| Compound | Symmetry | Theory | Result |
|---|---|---|---|
| Si5 Sn3 | I4̄2m | GFN1-xTB (tight binding) | shear modulus (VRH average) 28.35 GPa; aggregate Young's modulus Y (VRH) 75.40 GPa; elastic stiffness c11 100.9 GPa; elastic stiffness c12 61.01 GPa; elastic stiffness c13 59.75 GPa; elastic stiffness c33 101.3 GPa |
| LaScGe2O7 | C2 | SevenNet-0+D3(BJ) (machine-learned potential) | shear modulus (VRH average) 44.25 GPa; aggregate Young's modulus Y (VRH) 117.2 GPa; Poisson's ratio (Voigt–Reuss–Hill average) 0.324; polycrystalline longitudinal sound velocity 5.939 km/s; transverse elastic wave velocity in the polycrystal 3.028 km/s; θD from elastic constants 421.1 K |